Simulation summary

According to r²SCAN, InSr3Ba6 (#11) has a Fermi-level DOS projected onto Ba 5d orbitals (per eV per Ba atom) of 0.66, a Fermi-level DOS projected onto Sr 4d orbitals (per eV per Sr atom) of 0.45, a Fermi-level DOS projected onto In 5s orbitals (per eV per In atom) of 0.029 and a Fermi-level DOS projected onto In 5p orbitals (per eV per In atom) of 0.70. At the r²SCAN level, SrAg2GeS2Se2 (P1) (-2% biaxial strain in the (010) plane) (remark: doubtful: the result may have an error that comes from the set-up or the analysis) shows a distance from S to its farthest first-shell neighbor of 2.847 Å. According to r²SCAN, recoil-free γ-ray resonance absorption by ruthenium-99 in RuPtO4 (#65) has a δ(Ru) relative to metallic Ru of -0.25 mm/s, a Ru quadrupole coupling constant of 1.12 mm/s, a Ru-site Vzz of 14.5 ×10²¹ V/m² and an electric field gradient asymmetry η at the ruthenium nucleus of 0.15. At the SevenNet-0 (machine-learned potential) level, K3F2Br (#71) (ε_[100] = +1.5%, uniaxial) shows a min. optical phonon freq. at Γ (imag. as negative) of 47.93 1/cm. According to SevenNet-l3i5 (machine-learned potential), MoNb3W4 (#8) has an E_form of -0.1 eV/atom. According to GGA-PBEsol, InAu2Ba (#166) has a B0 of 53 GPa. According to r²SCAN, Li2GeWO6 (#146) has an E_above_hull of 75 meV atom⁻¹, a cohesive energy Ec of 5.37 eV/atom, a crystal density of 5.93 g/cc and an E_form (SOC) of -2.160 eV/atom. At the HSE06 level, MnAlAs2O8 (#5) shows a volume per atom of 16 Å3/atom. According to PET-OMat-S (machine-learned potential), PtPd4La (#65) has a B0 of 131 GPa. According to PBEsol+D3(BJ), SnAu2Sb (#123) has a computed VBM–CBM gap of 0.0 eV. At the GGA-PBEsol level, AlTa4Ge (#97) shows a min. optical phonon freq. at Γ (imag. as negative) of 93.62 1/cm, a basal-plane ρe-ph at room temperature of 73.71 uOhm cm, a phonon-limited resistivity along the c axis at room temperature of 29.65 uOhm cm, an electron-phonon mass enhancement parameter λ of 0.563 and an electronic mean free path at room temperature of 3.046 nm. At the r²SCAN level, the interface between lead and tungsten shows a specific interface energy σ_int of 1.84 J m⁻² and a W_sep of 2.01 J m⁻². At the GGA-PBEsol level, LiBO2 (#122) (temperature: 300) shows a phonon contribution to the thermal conductivity along c at room temperature (Peierls–Boltzmann equation, GGA-PBEsol) of 35.06 W m⁻¹ K⁻¹. According to r²SCAN, Ga4Cu2Ca3 (#12) has a 3d orbital population per Cu atom (occupied states) of 9.8, a centre of gravity of the occupied Cu 3d states with respect to the Fermi energy of -2.91 eV, a 4s orbital population per Ga atom (occupied states) of 1.4, a centre of gravity of the occupied Ga 4s states with respect to the Fermi energy of -6.15 eV, a 4p orbital population per Ga atom (occupied states) of 2.7 and a centre of gravity of the occupied Ga 4p states with respect to the Fermi energy of -2.08 eV. At the the Bethe-Salpeter equation (on r2SCAN's bands) level, Ga2Y4O9 (#14) shows a BSE-calculated electron–hole binding energy of the lowest-lying spin-singlet exciton of 0.462 eV, an E(S1) − E(T1) of 65.0 meV, a polarization-maximized oscillator strength of the lowest bright excitonic transition of 1.6 per nm³, a total oscillator strength f_tot of the first bright exciton of 0.55 per nm³, an E(first non-dark singlet) − E(S1) of 0.000 meV and an energy offset ΔE of the lowest optically bright exciton from the lowest singlet state of 0.000 meV. According to r²SCAN, Sm2Si2O7 (#14) has an energy separation between the two highest valence bands of 0.00 eV. At the r²SCAN level, SnMgLa2O6 (#14) shows a computed minimum direct band gap with spin-orbit coupling of 5.02 eV. At the r²SCAN level, Nd2Cu(SO4)2(TeO3)2 (P-1) (at 300 K) shows a 50% quantile of the κL-weighted phonon frequency distribution for a 100 nm grain size of 48 1/cm. At the r²SCAN level, Co3CaSi2 (#191) shows a shortest Co–Si bond length of 2.30 Å and a shortest Ca–Si bond length of 2.99 Å. According to GGA-PBEsol, Sr2La2O5 (Cmce) has a G-modulus of 48 GPa and a modulus of elasticity in tension of 125 GPa. At the r²SCAN level, PdSc3 (#62) shows a real part of the dielectric constant at a wavelength of 633 nm of -2.9 and an imaginary relative permittivity (2nk) at 633 nm of 19. According to r²SCAN, TiNb4 (R-3m) has a unit cell dimension a of 4.706 Å, a unit cell dimension c of 13.94 Å, a crystal density of 7.815 g/cc and an avg. NN distance rNN of 2.757 Å. According to rVV10, an I atom occupying a Te lattice site (site 1 of 4) in ordered Hf0.5Zr0.5TaTe4 (#164) (on 1 of 24 sublattice sites) has a substitutional energy of -0.6 eV. According to r2SCAN+rVV10, TaNaK2Te4 (#121) has an electron effective mass in the ab plane of 0.87 m_e and an electron effective mass along the c axis of 1.0 m_e.